PBEsol+DMFT run on VIr5 in Cmmm finished: electronic heat capacity coefficient γ = 9.516 mJ/(mol K²)
PBEsol+DMFT run on Pd2GaS3 in Cm finished: electronic heat capacity coefficient γ = 2.730 mJ/(mol K²)
PBEsol+DMFT run on CsCoS2 in Immm, biaxial ε_∥ = -0.75%, (100) plane finished: electronic heat capacity coefficient γ = 20.324 mJ/(mol K²)
PBEsol+DMFT run on PtCo4Ni in P3m1 finished: electronic heat capacity coefficient γ = 118.92 mJ/(mol K²)
PBEsol+DMFT run on A15 trivanadium silicide (V3Si), +0.75% [110]/[001] shear strain finished: electronic heat capacity coefficient γ = 24.500 mJ/(mol K²); vs experiment: unstrained V3Si (A15, Pm-3n): Sommerfeld coefficient 55.6 mJ/(mol K²)
PBEsol+DMFT run on IrRu in I41/amd finished: electronic heat capacity coefficient γ = 4.662 mJ/(mol K²)
PBEsol+DMFT run on Ti6CuTe2 in P-62m finished: electronic heat capacity coefficient γ = 15.039 mJ/(mol K²)
PBEsol+DMFT run on MgNi3Ag2 in P-3m1 finished: electronic heat capacity coefficient γ = 9.192 mJ/(mol K²)
PBEsol+DMFT run on Sc2CoAl4Ge2 in I4/mmm, biaxial ε_∥ = -3.6%, (100) plane finished: electronic heat capacity coefficient γ = 6.831 mJ/(mol K²)
PBEsol+DMFT run on Ni3GeS2 in P63/mmc finished: electronic heat capacity coefficient γ = 14.664 mJ/(mol K²)
PBEsol+DMFT run on HoNi2Ge2 in I4/mmm, (100) surface, 4.0 Å film (remark: not the ground state) finished: electronic heat capacity coefficient γ = 9.295 mJ/(mol K²)
PBEsol+DMFT run on Ta4NbMo in Amm2 finished: electronic heat capacity coefficient γ = 16.782 mJ/(mol K²)
PBEsol+DMFT run on Ti4FeNi(1 0 0) slab in Cmmm, 8.4 Å thick finished: electronic heat capacity coefficient γ = 18.618 mJ/(mol K²)
PBEsol+DMFT run on Sc3RhGa2(1 1 0) slab in P4/mmm, 4.6 Å thick finished: electronic heat capacity coefficient γ = 21.144 mJ/(mol K²)
PBEsol+DMFT run on Fe2AlB2 MAB phase, +5.4% [100]/[001] shear strain finished: electronic heat capacity coefficient γ = 24.970 mJ/(mol K²)
PBEsol+DMFT run on Zr2Co2Ag in Immm, (001)-plane biaxial strain: +1.5%, cell clamped out of plane finished: electronic heat capacity coefficient γ = 14.565 mJ/(mol K²)